a (001)-oriented ordered AgTa0.5Nb0.5O3 surface (space group C2/m) was studied in r2SCAN, where its surface ionization energy equals 5.78 eV.

Within r2SCAN with spin–orbit coupling, LaSBr (space group P21/c) is found to have a valence spin splitting of 0.00 meV, a valence spin splitting coefficient α of 0.00 eV Å, a conduction spin splitting of 0.00 meV and a conduction spin splitting coefficient α of 0.00 eV Å.

MgVO3 (space group Cmcm) (300 K) was studied in r2SCAN+U, where its lattice thermal conductivity equals 12 W/(m K), its isotopically pure lattice thermal conductivity equals 13 W/(m K), its lattice thermal conductivity in 100 nm grains equals 7.5 W/(m K), its lattice thermal diffusivity equals 5.8 mm²/s, its isochoric heat capacity equals 2.14 MJ/(m³ K) and its heat capacity weighted anharmonic linewidth percent of frequency equals 1.7.

RbU2O6 (space group Imma) was studied in r2SCAN+U, where its field gradient Vzz (Rb) equals 0.92 ×10²¹ V/m², its field gradient's asymmetry (Rb) equals 0.68, its quadrupole coupling size (Rb) equals 2.97 MHz and its highest NQR line (Rb) equals 1.60 MHz.

Within r2SCAN0, LiAlCl4 (space group P21/c) is found to have a calculated least direct gap of 8.33 eV, a density of 1.98 g/cm³ and an energy above competing phases of -28 meV/atom.

Within r2SCAN+rVV10 with HSE06 band edges, a fluorine atom occupying a selenium lattice site (F(Se)) in CsCdAsSe3 (space group P21/c) (at (0.21, 0.11, 0.47) on a 4e lattice site) (remark: further charges may be stable) is found to have a transition level above valence band (+1/-1) of 1.53 eV and a transition level below conduction band (+1/-1) of 1.30 eV.

An oxygen atom occupying a sulfur lattice site (O(S)) in beta-LaS2 (crystallographic site 8d, x/a = 0.13, y/b = 0.57, z/c = 0.24) was studied in r2SCAN with HSE06 band edges, where its transition level above valence band (+1/0) equals 0.10 eV and its transition level below conduction band (+1/0) equals 1.21 eV.

Ge3Te2Se (space group Pmmn) was studied in HSE06 with spin–orbit coupling, where its undoped conductivity over relaxation time (a, 300 K) equals 0.00058 ×10¹⁸ per Ω m s, its undoped conductivity over relaxation time (a, 600 K) equals 0.19 ×10¹⁸ per Ω m s, its undoped conductivity over relaxation time (a, 900 K) equals 1.8 ×10¹⁸ per Ω m s, its undoped conductivity over relaxation time (b, 600 K) equals 0.099 ×10¹⁸ per Ω m s and its undoped conductivity over relaxation time (b, 900 K) equals 1.1 ×10¹⁸ per Ω m s.

R-3m RbNdS2(10-14) contacted by P-3m1 Ag2F(01-11) was studied in r2SCAN+rVV10 with HSE06 band edges (remark: this method failed a lab check: a barrier's change between two metals on one substrate; 4f levels left out), where its electron barrier equals 1.48 eV and its hole barrier equals 1.59 eV.

Within r2SCAN+rVV10 shifted to the HSE06 gap, KNpPuCl6 (space group P-31c) is found to have a calculated onset above band gap of 0.02 eV, an onset of direct absorption at 10 per μm of 1.50 eV, a direct absorption at 589 nm of 3.0 per μm and an efficiency of an ideal solar cell 0.5 μm thick by direct absorption of 31.5 %.

Within r2SCAN, ZrTa4Mn5 (space group P4/mmm) is found to have a shear modulus of 112 GPa, a Young's modulus of 289 GPa, a Poisson ratio of 0.29, a density of 12.5 g/cm³, a hydrostatic bulk modulus of 230 GPa and a universal anisotropy index of 0.60.

Within r2SCAN, ordered IrGa0.5Al0.5 (space group P4/mmm) is found to have a bulk modulus of 244 GPa.

Ni3Pd2Cu (space group P4/mmm) was studied in r2SCAN (remark: the magnetic order is undecided), where its largest atomic moment equals 0.84 μB, its magnetisation equals 0.40 T, its size of the spin polarisation at Fermi level equals 64 % and its lead of parallel spins over the best other order equals 1 meV per magnetic atom.

Within r2SCAN+D3(BJ)-ATM, Ca2NbN3 (space group C2/c) is found to have a hole mass (harmonic mean over directions) of 0.585 m_e.

Within r2SCAN+SOC, Cd3Sn3Se2Te4 (space group C2/m) is found to have a volume of 28.6 Å³/atom.

Within r2SCAN, V12CoSi3 (space group Pmmm) is found to have a reflectance (450 nm) of 59 %, a reflectance (550 nm) of 62 %, a reflectance (633 nm) of 65 % and a reflectance (650 nm) of 65 %.